Crystal & Space group & System & Theory & Remark & Result \\
\hline
NiCo2Se4 & C2/m & (010) surface plane, film thickness 7.1 Å & PET-OMat-S (machine-learned potential) & - & surface energy per unit area 0.58 J m-2 \\
Hf2AuAl2 & C2/m & - & r2SCAN meta-GGA & - & interband contribution to ε_2 at 0.5 eV 69; interband contribution to ε_2 at 0.75 eV 45; interband contribution to ε_2 at 1 eV 34; interband contribution to ε_2 at 1.25 eV 30; interband contribution to ε_2 at 1.5 eV 24; interband contribution to ε_2 at 2 eV 19 \\
CuH10As4O16 & P-1 & - & r2SCAN+U+rVV10 & - & ⟨q_Bader⟩(Cu) 1.33 e; ⟨q_Bader⟩(H) 0.66 e; ⟨q_Bader⟩(As) 2.85 e; ⟨q_Bader⟩(O) -1.21 e \\
CaLaTiO4 & Aem2 & - & r2SCAN+U & - & formation energy relative to the convex hull 77 meV atom⁻¹; density ρ 5.11 g/cm³ \\
BeCd2O3 & Cmc21 & (110) surface, 5.0 Å film & HSE12 & doubtful: it includes the strain energy of another functional's geometry & surface energy per unit area 1.17 J m-2 \\
V3W & P4/mmm & Mo at the W position, 1 out of 8 & r2SCAN+SOC & - & mean density of states in a window of roughly ±0.4 eV centred on E_F 1.302 states/eV per atom \\
BeCdSn2As4 & I-4 & (101) surface, ending in half a plane of Cd over As & r2SCAN+rVV10 & - & electron work function 4.80 eV \\
orthorhombic AgInS2 & - & (100) surface plane, AgInS2 termination above AgInS2 and AgInS2 & r2SCAN meta-GGA & - & filled surface-state position with respect to the VB maximum 0.21 eV; mean in-plane tensile surface stress 0.3 N/m \\
Nb3Ni20B6 & Fm-3m & - & r2SCAN meta-GGA & - & atomic volume 10.0 Å³/atom \\
Ca4La2Bi3O2 & I4/mmm & - & r2SCAN+rVV10 & - & interband contribution to ε_2 at 3 eV 6.4; interband contribution to ε_2 at 5 eV 9.7 \\
Zn2SnSiN4 & I-4 & - & GW (G₀W₀@r2SCAN) & - & calculated VBM–CBM gap 2.96 eV \\
Sc3IrAg & Cmcm & - & r2SCAN meta-GGA & - & density of states at the Fermi level with spin-orbit coupling 0.57 per eV per atom \\
La3YGa4O12 & R3c & - & r2SCAN meta-GGA & - & calculated VBM–CBM gap 4.47 eV \\
Sc12IrIn3 & P4/mmm & - & r2SCAN meta-GGA & - & electron count per formula unit in the interstitial region 0.60 \\
non-crystalline Si0.45H0.4N0.15 (mass density 2.065 g cm⁻³) & - & - & r2SCAN+rVV10 & a learned potential made the glass & high-frequency relative permittivity (ε_∞) 6.93; zero-frequency dielectric constant 9.48 \\
BaGa4O7 & Pmn21 & - & r2SCAN meta-GGA & - & Fröhlich coupling constant α for electrons 2.76; polaron binding energy for electrons 111 meV; electron effective mass including polaronic renormalisation 0.62 m_e; mean polar LO phonon energy 39 meV \\
MoRh6Sn & P4/mmm & - & r2SCAN meta-GGA & - & density of states at the Fermi level with spin-orbit coupling 0.55 per eV per atom \\
Ba9Ge4O & I4/m & - & r2SCAN meta-GGA & - & 2p-projected electron count per O site in the occupied bands 5.3; barycentre of the filled part of the O 2p band referenced to the valence band edge E_v -3.43 eV \\
LaPaSi2O8 & I-4m2 & - & r2SCAN shifted to the HSE06 gap & - & lowest photon energy with direct absorption coefficient α_dir ≥ 1 μm⁻¹ 4.59 eV; calculated offset of the absorption onset above the band gap 0.04 eV; lowest photon energy with direct absorption coefficient α_dir ≥ 10 μm⁻¹ 4.72 eV; α_direct at λ = 589 nm 0.00 per μm; ideal solar cell efficiency for a 0.5 μm thick absorber with direct absorption only 0.0 % \\
SmBi2O4Cl & P4/mmm & - & r2SCAN with spin–orbit coupling & - & intrinsic σ/τ at 900 K 0.00036 ×10¹⁸ per Ω m s \\
Al2Ti2SnSi2O13 & P312 & - & r2SCAN meta-GGA & - & ion-clamped dielectric constant (r²SCAN) 3.59 \\
TiGeO4 & P21/c & interstitial Ge & HSE06 hybrid DFT & - & trap level E_t − E_v (+4/+3) 2.96 eV; trap depth E_c − E_t (+4/+3) 0.26 eV; trap level E_t − E_v (+3/+2) 3.21 eV; trap depth E_c − E_t (+3/+2) 0.01 eV \\
HgZnO2 & R-3m & (01-12) surface & r2SCAN meta-GGA & - & surface IP 5.34 eV \\
Sr3WO6 & Cc & - & HSE06 hybrid DFT & - & atomic volume 14.3 Å³/atom \\